Calculations on SiO2 in Ibam (-3.6% uniaxial strain along [100]) with r2SCAN yield a longest distance from O to its first shell of neighbours of 1.625 Å and a mean transverse strain of -0.094 %.
With r2SCAN+U+rVV10, we obtain for HgMn4Br8 in R-3m a net magnetic moment of 1.54 μB/atom.
Calculations on a Ho$_2$GaSi(1 0 $\bar{1}$) slab in P2$_1$/m, No. 11 with r2SCAN yield a surface energy of 1.01 J/m2.
Calculations on Y$_4$HfN$_5$ in C2/m, No. 12 with r2SCAN yield a calculated band gap of 0.00 eV.
With r2SCAN, we obtain for Sr$_2$Rh$_3$Sb in P6$_3$/mmc, No. 194 (remark: metallic, and in good metals electrons carry most of the heat) a bulk over shear modulus of 2.60, a longitudinal sound speed of 4.36 km/s, a transverse sound speed of 2.20 km/s, a mean sound speed of 2.47 km/s, a Debye temperature of 268 K and a minimum lattice thermal conductivity of 0.65 W/(m K).
Calculations on SrMnO$_2$Cl in Cmcm, No. 63 with HSE06 yield a calculated least direct gap of 5.02 eV.
With r2SCAN+rVV10, we obtain for Tl$_2$SbOF$_5$ in I4mm, No. 107 an energy above hull of 51 meV/atom, a cohesive energy of 3.77 eV/atom, a density of 6.71 g/cm³ and a formation energy with spin-orbit coupling of -2.076 eV/atom.
Calculations on ThOs2 in Fd-3m with HSE06 yield a calculated band gap of 0.00 eV.
Calculations on Sr$_4$Mg$_3$Zn$_5$P$_8$ in P3m1, No. 156 with LAK yield a density of 3.77 g/cm³ and an energy above competing phases of 2 meV/atom.
With r2SCAN+U shifted to the HSE06 gap, we obtain for SnGeVO$_6$ in P4$_2$nm, No. 102 a refractive index at 589 nm (across c) of 2.19 and a refractive index at 589 nm (along c) of 2.29.
Calculations on Nb5Zn in P-62m with optB86b-vdW yield a formation energy of 0.21 eV/atom.
With r2SCAN, we obtain for Sc5HfAl2 in Pbam a plasma frequency of 2.55 eV, a rms Fermi velocity of 2.66 ×10⁵ m/s, a resistivity times mean free path of 22.4 ×10⁻¹⁶ Ω m², a lowest plasma frequency of 2.35 eV, a highest plasma frequency of 2.66 eV and a resistivity times mean free path along best axis of 20.6 ×10⁻¹⁶ Ω m².